| Crystal | Symmetry | Case | Theory | Remark | Result |
|---|---|---|---|---|---|
| Sr$_5$Zn$_2$Sn | I4/mcm | - | r²SCAN | - | partial DOS of Sr 4d states at E$_F$ per eV and Sr atom 0.76; partial DOS of Zn 3d states at E$_F$ per eV and Zn atom 0.007; partial DOS of Sn 5s states at E$_F$ per eV and Sn atom 0.014; partial DOS of Sn 5p states at E$_F$ per eV and Sn atom 0.39 |
| Fe3(PO4)2(OH)3 | Pbcn | - | r²SCAN+U | - | magnetic moment 0.00 μB per atom |
| RhPt$_{14}$Sb | Cmmm | - | r²SCAN | - | formation energy from the elements -0.05 eV/atom |
| ZnS | P3m1 | S-on-Zn antisite (S$_{\mathrm{Zn}}$), site 1b at 1/3 2/3 0.13 | DD-RSH-CAM | - | ε(-/2-) − E$_v$ 2.74 eV; E$_c$ − ε(-/2-) 1.36 eV |
| Ba3Co4Si16 | I4/mmm | - | r²SCAN | - | V$_{zz}$(Co) -0.97 ×10²¹ V/m²; η of the EFG at Co 0.30; Co quadrupolar coupling constant C$_Q$ (absolute value) 9.88 MHz; highest-frequency Co NQR line 2.10 MHz |
| LaMoO$_5$ | P2$_1$/c | free carriers (electrons) | HSE06+SOC | - | 300 K Seebeck coefficient when doped to 1e+18 carriers per cubic centimeter -654 μV/K; 300 K Seebeck coefficient when doped to 1e+19 carriers per cubic centimeter -456 μV/K; 300 K Seebeck coefficient when doped to 1e+20 carriers per cubic centimeter -258 μV/K; 300 K Seebeck coefficient when doped to 1e+21 carriers per cubic centimeter -71 μV/K |
| Nb3MoV8 | P-4m2 | - | PET-OMat-S (machine-learned potential) | - | K$_0$ 181 GPa |
| ZrNi$_5$ | P6/mmm | - | r²SCAN | - | volume magnetization μ$_{0M}$ 0.24 T; spin polarization P at the Fermi energy -49 % |
| Fm-3m NiSi2(110) on Pm-3m Ca3BiN(110) | - | - | r²SCAN+rVV10 | - | closest atomic contact across the interface 2.63 Å |
| V$_2$MoSe$_2$S$_4$ | P3m1 | - | r²SCAN+rVV10 | - | V$_{zz}$(Mo) -5.86 ×10²¹ V/m²; η of the EFG at Mo 0.00; Mo quadrupolar coupling constant C$_Q$ (absolute value) 3.12 MHz; highest-frequency Mo NQR line 0.935 MHz |
| C$_5$H$_{12}$ClN | P2$_1$/c | - | r²SCAN+rVV10 | - | V$_{zz}$(N) 1.94 ×10²¹ V/m²; η of the EFG at N 0.11; N quadrupolar coupling constant C$_Q$ (absolute value) 0.960 MHz; highest-frequency N NQR line 0.745 MHz; V$_{zz}$(Cl) -3.37 ×10²¹ V/m²; η of the EFG at Cl 0.37 |
| NaAgAl$_2$Te$_4$ | I-4 | - | HSE | - | theoretical VBM–CBM gap 2.43 eV |
| kesterite Cu$_2$ZnGeTe$_4$ | - | N dopant on a Te site (N$_{\mathrm{Te}}$), in the growth that favours it most | r²SCAN+rVV10 with HSE06 band edges | - | formation energy at the VBM for charge state 0 2.89 eV; formation energy at the VBM for charge state -1 2.92 eV |
| NaCl3 | R-3m | - | evGW@r²SCAN | - | theoretical VBM–CBM gap 6.33 eV |
| Ba$_3$Lu$_2$UO$_9$ | P-3m1 | - | r²SCAN shifted to the HSE06 gap | - | direct optical absorption onset E$_{onset}$ at 1 μm⁻¹ 4.43 eV; theoretical absorption onset relative to the band gap 0.94 eV; direct optical absorption onset E$_{onset}$ at 10 μm⁻¹ 4.82 eV; direct contribution to the absorption coefficient at 589 nm 0.00 per μm; limiting efficiency of a 0.5-micrometre-thick solar cell based on the direct absorption spectrum 0.2 % |
| Ba$_3$SeS$_2$ | Immm | free carriers (electrons) | HSE06+SOC | - | largest ratio of power factor to scattering time at room temperature 10 ×10¹⁰ W/(m K² s); largest ratio of power factor to scattering time at 600 K 28 ×10¹⁰ W/(m K² s); largest ratio of power factor to scattering time at 900 K 50 ×10¹⁰ W/(m K² s) |
| Gd2Mn2O7 | Fd-3m | - | HSE | - | theoretical E$_g$ (direct) 2.48 eV |
| La4Ni2Ru | I-42d | - | r²SCAN | - | V/N 25.2 Å³ per atom |
| spinel ZnCr2S4 | Fd-3m | - | r²SCAN+D4 | - | formation energy from the elements -1.11 eV/atom |
| NaPbSb | P63mc | - | LDA | doubtful: it relaxed to a cell whose proportions differ from the given one's by over 8% | V/N 30.0 Å³ per atom |
| Cs$_2$HgGeS$_4$ | C2 | - | r²SCAN+rVV10 | - | electron effective mass in a direction tilted 5 degrees from the perpendicular to the ab plane 0.33 mₑ; electron effective mass along a direction 5° from [100] 0.74 mₑ; electron m* (∥ b) 0.89 mₑ |
| In$_2$AlN$_2$As | P3m1 | -2% biaxial strain in the (0001) plane | GGA-PBEsol | - | V/N 16.9 Å³ per atom |
| BaSrO2 | R-3m | Fe on Sr's site | r²SCAN with HSE06 band edges | - | unpaired electron number in the q = +2 state 4; unpaired electron number in the q = +1 state 5; unpaired electron number in the q = 0 state 4 |
| SnPbGe2 | Pmc21 | +0.8% biaxial strain in the (001) plane | r²SCAN | - | lowest optical phonon frequency at Γ (imaginary shown as negative) 29.20 cm^-1 |
| Au$_6$In | P4/mmm | - | r²SCAN | - | V$_{zz}$(In) 1.24 ×10²¹ V/m²; η of the EFG at In 0.00; In quadrupolar coupling constant C$_Q$ (absolute value) 23.2 MHz; highest-frequency In NQR line 3.86 MHz |
| BaYbMnSe3 | Cmcm | - | HSE | - | theoretical VBM–CBM gap 1.21 eV |
| antiperovskite Mg$_3$NP | - | - | GGA-PBEsol | - | theoretical VBM–CBM gap 1.72 eV |
| BaPb$_2$Se$_3$ | Immm | - | r²SCAN+rVV10 | - | m$_h$* (∥ b) 0.24 mₑ; hole mass along the a-axis 0.53 mₑ; c-axis hole effective mass 0.56 mₑ |
| Ba$_2$ZnGeO | P2$_1$/m | - | r²SCAN+rVV10 | - | K$_0$ 48 GPa |
| Cs$_2$Bi$_2$O$_5$ | P1 | - | HSE | - | theoretical E$_g$ (direct) 3.60 eV; theoretical E$_g$^SOC 3.35 eV; calculated density 5.97 g/cc; energy relative to the most stable decomposition products 14 meV per atom |
| CsEuI$_2$Cl | P4/mbm | - | r²SCAN+rVV10 | - | m$_e$* (∥ ab) 0.41 mₑ; m$_e$* along c 2.2 mₑ |
| C7H7LaN2O8 | P-1 | - | r²SCAN+rVV10 | - | V$_{zz}$(La) 7.92 ×10²¹ V/m²; η of the EFG at La 0.26; La quadrupolar coupling constant C$_Q$ (absolute value) 39.5 MHz; highest-frequency La NQR line 8.40 MHz |